Calculated properties

1. Ni₃PdPt₂O₉ [P3c1]: Meep, on r2SCAN+U with the gap of HSE06 WGP extinction ratio at 248 nm 40.5 dB, wire-grid transmittance T at λ = 248 nm 43 %
2. LiSrCd4 [P-6m2]: Meep, on r2SCAN WGP extinction ratio at 248 nm 11.7 dB, wire-grid transmittance T at λ = 248 nm 40 %